Calculated properties

Within r2SCAN meta-GGA, PbHg2O4 (lead mercury oxide) (space group Pbam, No. 55) is found to have a conventional cell volume of 203.8 Å³ and a number of formula units Z of 2.
SbAl4N2As3 (space group I-4m2, No. 119) was studied in DFT (PBEsol), where its conventional cell volume (Z = 2) equals 351.8 Å³.
InGaPAs (space group Cm) was studied in DFT (PBEsol), where its conventional cell volume equals 576.2 Å³ and its number of formula units Z equals 6.
MgHg2Cd3S3Te3 (space group P31m) was studied in r2SCAN meta-GGA, where its conventional cell volume equals 358.1 Å³ and its number of atoms in the cell equals 12.